Simulation summary

Formula, Symmetry, Case, Theory, Remark, Result
β-gallium(III) selenide, Cc, "Ga_Se, Wyckoff position 4a (0.13, 0.41, 0.36)", r2SCAN with HSE06 band edges, further charges may be stable, unpaired electron count at charge +3 0.00; unpaired electron count at charge +1 0.00; unpaired electron count at charge 0 1; unpaired electron count at charge -1 0.00
PtCuNi2, P4/mmm, -, PBEsol+SOC, doubtful: it includes the strain energy of another functional's geometry, energy relative to the composition-weighted average of PtNi3 and PtCu3 in their Pm-3m forms 30.48 meV atom⁻¹
monoclinic Bi3Se3S, P21/m, -, r2SCAN+rVV10, -, bare plasma frequency ωpl 3.62 eV; root-mean-square Fermi velocity 6.31 ×10⁵ m/s; resistivity–mean free path product (ρλ) 26.1 ×10⁻¹⁶ Ω m²; plasma frequency along the direction where it is lowest 1.74 eV; plasma frequency along the direction where it is highest 4.85 eV; product of bulk resistivity and mean free path (ρ0λ) along the optimal axis 16.2 ×10⁻¹⁶ Ω m²
cubic HfFe, Pm-3m, -, r2SCAN, -, E_form -0.13 eV/atom
tetragonal MgIr2Si2, P4/nmm, -, r2SCAN, -, modulus of rigidity (G) 55.5 GPa; Young's modulus E 151 GPa; Poisson ratio 0.36; calculated density 9.81 g/cc; bulk modulus B 181 GPa; A^U 0.67
orthorhombic SrCaPtGa, Amm2, -, r2SCAN, -, resistivity–mean free path product along the worst axis 44.9 ×10⁻¹⁶ Ω m²
monoclinic Cd2OS, Cm, -, PBEsol, -, E_form -0.79 eV/atom
trigonal WMo2Se4S2, P3m1, -, r2SCAN+rVV10, -, volume per atom 20.4 Å³/atom
Sc2InYN4, P2/m, -, r2SCAN, -, average electron effective mass 0.33 mₑ
tetragonal ScZrFeRh, P4mm, -, r2SCAN, -, electric field gradient Vzz at Sc -0.81 ×10²¹ V/m²; Sc-site field-gradient asymmetry parameter 0.14; size of the Sc NMR quadrupolar coupling CQ 4.29 MHz; highest Sc NQR frequency 0.918 MHz; electric field gradient Vzz at Zr 0.40 ×10²¹ V/m²; Zr-site field-gradient asymmetry parameter 0.67
trigonal ordered Sn0.5Ge1.5C, P3m1, -, OFR2, -, E_form 0.58 eV/atom
Ba2Ru3O8, C2/m, -, r2SCAN, -, phonon free energy Fph(50 K) 61 meV atom⁻¹; phonon free energy Fph(100 K) 59 meV atom⁻¹; phonon free energy Fph(200 K) 48 meV atom⁻¹; phonon free energy Fph(298 K) 29 meV atom⁻¹; phonon free energy Fph(600 K) -64 meV atom⁻¹; phonon free energy Fph(1000 K) -245 meV atom⁻¹